At the r2SCAN+SOC level, TaMnSr2O6 in Fm-3m (remark: another spin order may be lower) shows a total spin moment of 4.00 μB per formula unit.
According to HSE12s, CuAgIrCo in Pmm2 (remark: doubtful: it relaxed to a cell whose proportions differ from the given one's by over 8%; another spin order may be lower) has a magnetic moment of 3.48 μB/formula unit.
At the r2SCAN level, Al5Mn3 in Cmmm shows a total magnetic moment per formula unit of 0.00 μB.
According to r2SCAN, barium hexafluoroiridate(IV) in R-3m has a total spin moment per formula unit of 1.00 μB.
According to r2SCAN, Ga4Ni3Co2 in P-31m has a net moment of 0.28 μB per formula unit.
According to HSE06, barium zinc fluoride in Cmc2_1 has a net moment of 0.00 μB per formula unit.
At the PBEsol level, DyOF in R-3m (remark: other calculations of this phase find no net moment) shows a net moment of 5.00 μB/formula unit.
At the PBEsol+SOC level, GdVO4 in P4/nbm (remark: other calculations of this phase find no net moment) shows a net magnetic moment of 6.95 μB/formula unit.
At the LDA level, rhombohedral nickel(III) fluoride in R-3c shows a total magnetic moment per formula unit of 1.00 μB.
According to r2SCAN, YCo2Au2As2 in Pm (remark: another spin order may be lower) has a net moment of 2.29 μB/formula unit.
At the r2SCAN+U+rVV10 level, PtMnI4 in P4_2/mcm (remark: the magnetic order is undecided) shows a total magnetic moment of 0.00 μB per formula unit.
According to LDA, NiPtFe2 in R-3m (remark: another spin order may be lower) has a net magnetic moment per formula unit of 6.30 μB.
According to r2SCAN, Li3NaGe2 in P6_3/mmc has a total magnetic moment of 0.00 μB/formula unit.
At the r2SCAN level, BiAgCa in P6_3mc shows a net magnetic moment of 0.00 μB/formula unit.
According to r2SCAN, Hf3MoO9 in P-1 has a net moment of 0.00 μB/formula unit.
At the r2SCAN level, Cu2Ni3Ru in P3m1 (remark: another spin order may be lower) shows a total magnetic moment of 2.21 μB per formula unit.
At the r2SCAN+U+rVV10 level, potassium manganese trichloride in Pnma shows a total spin moment of 0.00 μB per formula unit.
According to PBEsol, Os2GdSi2 in I4/mmm has a net magnetic moment of 0.00 μB/formula unit.
According to HSE06, Ca2Si5N8 in Cc has a total spin moment of 0.00 μB per formula unit.
At the r2SCAN+rVV10 level, NpMnNa2Te4 in P2/m shows a total spin moment of 8.0 μB per formula unit.
According to HSE06+D3, Mg2TeBr2 in R3m has a net magnetic moment of 0.00 μB/formula unit.
According to r2SCAN, RhCd2K3O6 in C2/m has a total magnetic moment of 0.00 μB/formula unit.
At the optB86b-vdW level, gallium chloride in Cmce shows a magnetic moment per formula unit of 0.00 μB.
At the HSE06 level, Au4AgDy in I-4m2 (remark: another spin order may be lower) shows a magnetic moment of 4.42 μB/formula unit.